First-principles data

| formula | symmetry | theory | remark | result |
|---|---|---|---|---|
| monoclinic C21H12OS2 | P2/c, #13 | r2SCAN+rVV10 | - | unit cell volume 732.2 Å³; number of formula units Z 2 |
| tetragonal Ba2ZrTiO6 | P4mm, #99 | DFT-r2SCAN | doubtful | unit cell volume 138.4 Å³; number of formula units Z 1; volume per atom 13.84 Å³ |
| cubic Cs2WI6 | Fm-3m, #225 | DFT-PBEsol | - | unit cell volume 1419 Å³; number of atoms in the cell 36; volume per atom 39.42 Å³ |
| monoclinic SbTe5 | P2/m, #10 | DFT-r2SCAN | - | unit cell volume 200.4 Å³; number of atoms in the cell 6 |
| chalcopyrite CuGaSe2 | I-42d, #122 | DFT-r2SCAN | - | unit cell volume (Z = 4) 348.8 Å³ |
| ScInN2 | Pmma | DFT-PBEsol | - | unit cell volume 189.8 Å³; number of formula units Z 4; volume per atom 11.86 Å³ |
| NaIn2S3 | P-3m1 | DFT-r2SCAN | - | unit cell volume 128.2 Å³; number of formula units Z 1 |
| Mn3Co | Pm-3m | DFT-PBEsol | doubtful | unit cell volume (4 atoms) 40.65 Å³ |